At the r2SCAN meta-GGA level, Ba2NiOsO6 (No. 225) shows a magnetic moment of 4.0 μB per formula unit.
According to r2SCAN meta-GGA, Y2Cu2S3 (R-3m) has a magnetic moment of 0.00 μB per formula unit.
At the HSE06 hybrid DFT level, Cs2GeTe3O12 (No. 166) shows a magnetic moment of 0.00 μB per formula unit.
At the DFT (PBEsol) level, CrGeO4 (No. 109) shows a magnetic moment of 2.00 μB per formula unit.
According to r2SCAN meta-GGA, ZrCuAl2 (P4/mmm) has a magnetic moment of 0.00 μB per formula unit.
According to r2SCAN meta-GGA, MgAl2SiN4 (I-42m) has a magnetic moment of 0.00 μB per formula unit.
According to DFT (PBEsol), Fe2PtPd (No. 139) (remark: another spin order may be lower) has a magnetic moment of 6.47 μB per formula unit.
At the r2SCAN meta-GGA level, Ba4Y2Cu5PdO14 (No. 69) shows a magnetic moment of 0.78 μB per formula unit.
At the PBE+U level, LiNiZrO4 (Pmc21) shows a magnetic moment of 0.00 μB per formula unit.
At the r2SCAN meta-GGA level, Ni(IO3)2 (No. 143) shows a magnetic moment of 0.00 μB per formula unit.
According to r2SCAN+rVV10, NaCaHO (No. 8) has a magnetic moment of 0.00 μB per formula unit.
According to r2SCAN meta-GGA, NbFe4Ni (No. 216) has a magnetic moment of 9.01 μB per formula unit.
At the mBEEF level, MoRuIrO6 (No. 156) (remark: another spin order may be lower) shows a magnetic moment of 1.95 μB per formula unit.
At the r2SCAN+rVV10 level, TlPbTe2Br2 (No. 99) shows a magnetic moment of 0.00 μB per formula unit.
According to r2SCAN meta-GGA, Ca2SnPF3 (No. 129) has a magnetic moment of 0.00 μB per formula unit.
At the HSE06 hybrid DFT level, SrAl2S4 (No. 70) shows a magnetic moment of 0.00 μB per formula unit.
At the r2SCAN meta-GGA level, Sr4PdPt4Cd (No. 12) shows a magnetic moment of 0.00 μB per formula unit.
According to r2SCAN meta-GGA, TlBaLaCuO5 (No. 39) has a magnetic moment of 0.00 μB per formula unit.
At the r2SCAN meta-GGA level, Ni9InGa2 (No. 123) shows a magnetic moment of 2.78 μB per formula unit.
According to r2SCAN meta-GGA, Y3AlGe2 (No. 62) has a magnetic moment of 0.50 μB per formula unit.
At the HSE06 hybrid DFT level, CsRbMn2Br6 (No. 187) (remark: not the ground state) shows a magnetic moment of 10.0 μB per formula unit.
According to r2SCAN+U, Na3Cd2CoO6 (No. 12) has a magnetic moment of 0.00 μB per formula unit.
According to r2SCAN+rVV10, MgTlBi (No. 189) has a magnetic moment of 0.00 μB per formula unit.
According to r2SCAN meta-GGA, MnFeB2 (No. 26) has a magnetic moment of 4.39 μB per formula unit.
According to r2SCAN meta-GGA, La3FeO6 (No. 36) has a magnetic moment of 5.0 μB per formula unit.
At the SCAN level, Cu2NiO2 (P-3m1) (remark: another spin order may be lower) shows a magnetic moment of 1.42 μB per formula unit.
According to r2SCAN meta-GGA, BaSc2Sn3 (P-3m1) has a magnetic moment of 0.00 μB per formula unit.
At the HSE06 hybrid DFT level, CoAl (No. 191) (remark: another spin order may be lower) shows a magnetic moment of 1.63 μB per formula unit.
At the r2SCAN meta-GGA level, Au6CdZn3 (No. 11) shows a magnetic moment of 0.00 μB per formula unit.
At the r2SCAN meta-GGA level, Bi2O3 (No. 33) shows a magnetic moment of 0.00 μB per formula unit.
According to r2SCAN+rVV10, Ag2CdGeTe4 (I-42m) has a magnetic moment of 0.00 μB per formula unit.
At the r2SCAN+U+rVV10 level, wurtzite MnO shows a magnetic moment of 0.00 μB per formula unit.